C2/m Lu2Si2O7(010) on I-42d CuAlS2(101) by r²SCAN+rVV10 with HSE06 band edges -> VBO (Lu2Si2O7 relative to CuAlS2) -1.84 eV, CBO (Lu2Si2O7 relative to CuAlS2) 1.75 eV
C16H17ClN4OS (P-1) by r²SCAN+rVV10 shifted to the HSE06 gap -> n (λ = 589 nm, E at 37° to a) 1.71, principal index of refraction at λ = 589 nm with vibration direction 21° from c 1.74, principal refractive index at 589 nm (31° from b) 1.91
monoclinic C6H8MnO4 (C2/c) by r²SCAN+rVV10 -> density-of-states mass of conduction electrons 6.1 mₑ, effective density of states for electrons at room temperature 3.7e+20 cm⁻³, splitting between the lowest CB and the next like-spin CB 0.08 eV, hole eff. mass 24 mₑ, m_dh* 12 mₑ, effective density of states in the valence band at room temperature 1e+21 cm⁻³
tetragonal NbNiGe (I4/mmm) by r2SCAN -> ρ × λ (worst axis) 33.1 ×10⁻¹⁶ Ω m²
C5H13Cl3N2Cd (P21) by SevenNet-0+D3(BJ) (machine-learned potential) (remark: without LO-TO splitting) -> highest-frequency Γ mode without LO–TO splitting 3255 cm^-1
monoclinic Y6AgTe5 (C2/m) by r²SCAN+rVV10 -> density of electronic states at ε_F 0.36 per eV per atom
melt-quenched amorphous Se0.81As0.19 by r²SCAN+rVV10 (remark: a learned potential made the glass; this method failed its lab check; its conductivities tend to be low) -> harmonic (Allen-Feldman) thermal conductivity at 600 K 0.142 W/(m K)
rhombohedral Y3IrO6 (R-3), F at the O position, at (0.04, 0.21, 0.4), Wyckoff 18f by r²SCAN with HSE06 band edges -> number of unpaired electrons in the +1 charge state 0.00, number of unpaired electrons in the 0 charge state 1, number of unpaired electrons in the -1 charge state 0.00
BaHf7RuO16 (P1), (1-20) surface by r2SCAN -> specific surface energy 1.1 J m⁻²
trigonal HfSn2O6 (P-31m), +2.4% [0001] uniaxial strain, lateral dimensions fixed by PBEsol (remark: doubtful: two programs disagree under PBEsol) -> birefringence Δn (n_e − n_o) -0.047
trigonal Mg2Pt3Al (P-3m1) by r2SCAN -> Drude plasma frequency 7.52 eV, Fermi-surface rms average of v_F 9.35 ×10⁵ m/s, ρλ 8.41 ×10⁻¹⁶ Ω m², ħω_p,min 7.32 eV, maximum plasma frequency 7.62 eV, ρ × λ (best axis) 8.16 ×10⁻¹⁶ Ω m²
monoclinic TlBaPSe4 (P2_1/m) by r²SCAN+rVV10 shifted to the HSE06 gap -> index of refraction for 589 nm light polarized perpendicular to the bc-plane 2.66, refractive index along the b axis at 589 nm 2.75, n_c(589 nm) 2.78